First-principles data

Compound & Symmetry & System & Method & Remark & Result \\
\hline
Sc5SeS4 & R-3m & Te substituting for Se, 1 in 4 & r2SCAN & - & density of states within about 0.4 eV of the Fermi level 0.530 states/eV per atom \\
tetragonal Bi$_{3}$In$_{12}$Sn & P4/mmm & neutral $\mathrm{V_{In}}$ defect (site 4 of 5), 32-atom supercell & r2SCAN & doubtful: it relaxed to a cell whose proportions differ from the given one's by over 8% & density of states within about 0.4 eV of the Fermi level 0.425 states/eV per atom \\
trigonal BIn$_{2}$NP$_{2}$ & P3m1 & neutral $\mathrm{N_{P}}$ defect (4-fold site), 24-atom supercell & r2SCAN & - & density of states within about 0.4 eV of the Fermi level 0.065 states/eV per atom \\
rhombohedral GeNi$_{3}$PdSi$_{3}$ & R3 & $\mathrm{Au_{Pd}}$ defect, sublattice concentration 1/4 & HSE06 & - & density of states within about 0.4 eV of the Fermi level 0.291 states/eV per atom \\
tetragonal BiInMg$_{14}$ & P4/mmm & neutral $\mathrm{Bi_{Mg}}$ defect (site 3 of 5), 32-atom supercell & MGGAC & - & density of states within about 0.4 eV of the Fermi level 0.374 states/eV per atom \\
orthorhombic CaGa$_{2}$Mg$_{5}$ & Immm & $\mathrm{Cd_{Ga}}$ defect, sublattice concentration 1/6 & WC & - & density of states within about 0.4 eV of the Fermi level 0.351 states/eV per atom \\
trigonal Bi$_{2}$Hf$_{4}$PSb & P-3m1 & - & r2SCAN & - & density of states within about 0.4 eV of the Fermi level 0.296 states/eV per atom \\
4H(a)-Se$_{2}$Ta & - & $\mathrm{Sb_{Se}}$ defect (site 3 of 4), sublattice concentration 1/24 & HISS & - & density of states within about 0.4 eV of the Fermi level 0.534 states/eV per atom \\
CaYCo & Cmcm & spins alternating (001) planes & PBEsol & - & density of states within about 0.4 eV of the Fermi level 1.247 states/eV per atom; largest spin moment on one atom 0.000 μB; energy relative to the ferromagnetic start -0.79 meV per Co atom \\
trigonal Mo$_{3}$NbSe$_{6}$Te$_{2}$ & P3m1 & - & LDA & doubtful: the average over energy may be far from the value at the Fermi level itself, and can even change the other way & density of states within about 0.4 eV of the Fermi level 0.247 states/eV per atom \\
tetragonal MnMoV$_{6}$ & P4/mmm & - & r2SCAN & - & density of states within about 0.4 eV of the Fermi level 1.200 states/eV per atom \\
orthorhombic C$_{2}$Ge$_{6}$PbSi$_{7}$ & Imm2 & +0.8% [001] uniaxial strain & HSE06 & - & density of states within about 0.4 eV of the Fermi level 0.151 states/eV per atom \\
tetragonal MoNi$_{3}$ & P4/mmm & - & r2SCAN & - & density of states within about 0.4 eV of the Fermi level 1.112 states/eV per atom \\
monoclinic CHf$_{6}$N$_{6}$Zr & Cm & - & r2SCAN & - & density of states within about 0.4 eV of the Fermi level 0.266 states/eV per atom \\
NpB12 & Fm-3m & - & LDA & - & density of states within about 0.4 eV of the Fermi level 0.408 states/eV per atom; spin polarisation near the Fermi level 41.60 %; largest spin moment on one atom 2.505 μB \\
trigonal C$_{3}$MoN$_{3}$Ti$_{5}$ & P3m1 & - & r²SCAN+SOC & - & density of states within about 0.4 eV of the Fermi level 0.343 states/eV per atom \\